First-principles data

Formula & Space group & Theory & Remark & Result \\
\hline
HfNbSn & I4mm & DFT (PBEsol) & - & cell volume V (6 atoms) 119.0 Å³ \\
MnFe5Ga4 & P4/mmm & hybrid DFT (HSE06) & doubtful: it relaxed to a cell whose proportions differ from the given one's by over 8% & cell volume V 142.7 Å³; number of atoms in the cell 10 \\
MgCd3Se4 & P-43m & DFT (r2SCAN) & - & cell volume V 225.9 Å³; number of formula units Z 1 \\
La6C2BiSb & Fm-3m & DFT (r2SCAN) & - & cell volume V 1129 Å³; number of formula units Z 4 \\
Cd₂Ge₂PAs₃ & C2 & SevenNet-l3i5 (machine-learned potential) & - & cell volume V (32 atoms) 816.4 Å³ \\
RaAgAmSe₃ & Cmcm & r²SCAN+rVV10 & - & cell volume V 678.5 Å³; number of atoms in the cell 24; volume per atom 28.27 Å³ \\
VNbO4 & Cmmm & DFT (PBE) & - & cell volume V 133.8 Å³; number of atoms in the cell 12; volume per atom 11.15 Å³ \\
V₃S₂ & I4/mmm & r²SCAN+D3(BJ) & - & cell volume V 142.9 Å³; number of atoms in the cell 10; volume per atom 14.29 Å³ \\
Be₂CdHgSe₄ & I4̄ & DFT (r2SCAN) & - & cell volume V 356.2 Å³; number of formula units Z 2 \\
La6BiAsO12 & R-3 & SevenNet-l3i5 (machine-learned potential) & - & cell volume V (hexagonal axes) 1049 Å³; number of atoms in the cell 60 \\
Ga₂AlAsS₃ & Cm & MACE-MPA-0 (machine-learned potential) & - & cell volume V (14 atoms) 325.8 Å³ \\
KFeMo₂O₈ & P3̄m1 & PET-OMat-S (machine-learned potential) & - & cell volume V (Z = 1) 202.5 Å³; volume per atom 16.88 Å³ \\